Computed values

## Dy$_2$Au$_2$In [P4/mbm]
DFT (r2SCAN) results
unit cell volume: 231.2 Å³
number of formula units Z: 2

## W2O3Se3 [Cmm2]
PET-OMat-S+D3(BJ) (machine-learned potential) results
unit-cell volume: 425.1 Å³
number of formula units Z: 2
volume per atom: 26.57 Å³

## NaYCl$_4$ [P2/c]
r²SCAN+rVV10 results
cell volume: 319.7 Å³
number of formula units Z: 2
volume per atom: 26.64 Å³

## TaOF$_2$ [P4/mmm]
MS0 results
unit cell volume: 63.60 Å³
number of formula units Z: 1

## MgTeO$_3$ (magnesium tellurite) [P6$_3$22]
r²SCAN+rVV10 results
volume of the conventional unit cell (Z = 4): 292.8 Å³

## AuCuI$_2$ [P3m1]
PET-OMat-S (machine-learned potential) results
cell volume (4 atoms): 124.7 Å³

## Ti3AlN4 [R-3m]
DFT (r2SCAN) results
cell volume V (hexagonal axes, 24 atoms): 221.2 Å³
volume per atom: 9.216 Å³

## Be$_3$CdO$_4$ [Amm2]
DFT (PBEsol) results
unit cell volume: 150.0 Å³
number of formula units Z: 2

## HfSi$_5$N$_8$ [Pm]
GFN1-xTB (tight binding) results
unit cell volume (14 atoms): 168.4 Å³

## Ta$_3$Ge$_2$Sn [P3m1]
DFT (LDA) results
volume of the unit cell (12 atoms): 242.7 Å³
volume per atom: 20.23 Å³

## MgZn$_3$Ge$_2$O$_8$ [Cm]
DFT (PBEsol) results
volume of the unit cell: 269.3 Å³
number of formula units Z: 2

## Y$_2$Pt [Cmc2$_1$]
DFT (r2SCAN) results
unit cell volume: 314.8 Å³
number of atoms in the cell: 12

## YN [P63/mmc]
hybrid DFT (HSE06) results
volume of the conventional unit cell (Z = 2): 68.04 Å³

## BaAgF$_6$ [P$\bar{1}$]
r²SCAN+rVV10 results
cell volume: 112.0 Å³
number of formula units Z: 1

## YInSc$_2$Al$_2$N$_6$ [Cm]
DFT (r2SCAN) results
volume of the conventional unit cell: 267.4 Å³
number of formula units Z: 2
volume per atom: 11.14 Å³

## Mg4Pd5Au [P4/mmm]
r²SCAN+rVV10 results
unit cell volume (Z = 1): 156.0 Å³

## MnCo$_4$Al$_2$In [Pmmm]
hybrid DFT (HSE06) results
remark: doubtful
volume of the unit cell: 112.1 Å³
number of atoms in the cell: 8

## Ba$_2$SrCu$_3$As$_3$ [R32]
PET-OMat-S (machine-learned potential) results
cell volume (hexagonal axes): 1337 Å³
number of formula units Z: 6

## MgCd$_3$S$_4$ [P$\bar{4}$m2]
DFT (PBEsol) results
volume of the unit cell (8 atoms): 193.6 Å³
volume per atom: 24.20 Å³

## BaSn$_2$N$_2$ [R$\bar{3}$m]
vdW-DF2 results
remark: doubtful: it relaxed to a cell whose proportions differ from the given one's by over 8%
cell volume (hexagonal axes, 15 atoms): 353.4 Å³

## Y$_3$CuGa$_2$Al$_3$ [P$\bar{6}$2m]
MACE-MPA-0 (machine-learned potential) results
unit-cell volume (Z = 1): 180.5 Å³

## Rb2WMo2O10 [P212121]
DFT (r2SCAN) results
volume of the unit cell: 957.0 Å³
number of formula units Z: 4

## Sr$_3$TaN$_3$ [Cmcm]
DFT (PBEsol) results
volume of the conventional unit cell (Z = 4): 550.8 Å³
volume per atom: 19.67 Å³

## CuCoAl [P-62m]
EAM (force field) results
volume of the conventional unit cell (Z = 3): 118.2 Å³